Computed values

| Crystal | Space group | Method | Result |
|---|---|---|---|
| As2 La5 Si2 | Cmce | r²SCAN+rVV10 | energy above the convex hull 13 meV/atom; E_coh per atom 5.30 eV per atom; electronic density of states at the Fermi level N(EF) 0.74 per eV per atom; unrenormalized Sommerfeld coefficient γ0 15.66 mJ/(mol K²); crystallographic density Dx 6.00 g/cm³ |
| K2PbP4O12 | I-4 | r²SCAN | S_vib at 50 K 48 J/(mol K); S_vib at 100 K 131 J/(mol K); S_vib at 200 K 276 J/(mol K); S_vib at 298 K 391 J/(mol K); S_vib at 600 K 648 J/(mol K); S_vib at 1000 K 866 J/(mol K) |
| Au3 Sr6 Zn1 | P2₁/m | r²SCAN | energy above the convex hull 62 meV/atom; E_coh per atom 2.75 eV per atom; electronic density of states at the Fermi level N(EF) 0.66 per eV per atom; unrenormalized Sommerfeld coefficient γ0 15.5 mJ/(mol K²); crystallographic density Dx 5.51 g/cm³; E_form (SOC) -0.504 eV per atom |
| Al2 Au1 Ti3 | P4/mmm | r²SCAN | energy above the convex hull 55 meV/atom; E_coh per atom 4.56 eV per atom; electronic density of states at the Fermi level N(EF) 0.60 per eV per atom; unrenormalized Sommerfeld coefficient γ0 8.58 mJ/(mol K²); crystallographic density Dx 6.66 g/cm³; E_form (SOC) -0.459 eV per atom |